Calculated properties

With PBEsol, we obtain for Ag1 Ni1 Sn2 (space group P-3m1) a bulk modulus B_0 of 97 GPa.
Calculations on wurtzite gallium(III) nitride (space group P6_3mc) with PBEsol yield a bulk modulus B_0 of 190 GPa. In experiments on GaN (P63mc), the bulk modulus is 204 GPa (300 K).
Calculations on CmTiTa3C5 (space group R3m) with r²SCAN yield a bulk modulus B_0 of 261 GPa.
Calculations on Ag1 Au1 In1 Sb1 (space group P3m1) with PBEsol yield a bulk modulus B_0 of 83 GPa.
Calculations on Al1 As4 B3 (space group P-43m) with PBEsol yield a bulk modulus B_0 of 113 GPa.
Calculations on ferroelectric LN with PBEsol yield a bulk modulus B_0 of 115 GPa. In experiments on it, the bulk modulus is 112 GPa.
With PBE, we obtain for Mg1 Tm2 Yb1 (space group Fm-3m) a bulk modulus B_0 of 38 GPa.
Calculations on Mg1 O3 Zn2 (space group P3m1) (on the lattice of CdZn2O3) with PBEsol yield a bulk modulus B_0 of 85 GPa.
With PBE, we obtain for Pd6Ga2Ge (space group P-62m) a bulk modulus B_0 of 144 GPa.
With PBE, we obtain for zinc blende ZnS a bulk modulus B_0 of 71 GPa. Experiment gives it a bulk modulus of 75.2 GPa (sphalerite).
With PBEsol, we obtain for SrCl2 (space group Pnnm) a bulk modulus B_0 of 11 GPa. Experiment gives SrCl2 (Fm-3m) a bulk modulus of 36.2 GPa.
With PBE, we obtain for L21 Ni2HfGa a bulk modulus B_0 of 159 GPa.
With PET-OMAD-S (machine-learned potential), we obtain for Ag1 Al3 (space group Pm-3m) a bulk modulus B_0 of 91 GPa.
With PBEsol, we obtain for B2 IrAl (space group Pm-3m) a bulk modulus B_0 of 250 GPa.
Calculations on Mo1 Nb1 (space group P2_1/m) with r²SCAN yield a bulk modulus B_0 of 222 GPa.